Computed values

According to DFT (r2SCAN), CuGaAl in F-43m has a redness minus yellowness (a* − b*) of 29.